Computed values

Q: What does DFT (r2SCAN) give for Eu5Si3 (I4/mcm)?
A: The average Bader volume per Eu atom is 24.0 Å3 and the average Bader volume per Si atom is 35.2 Å3.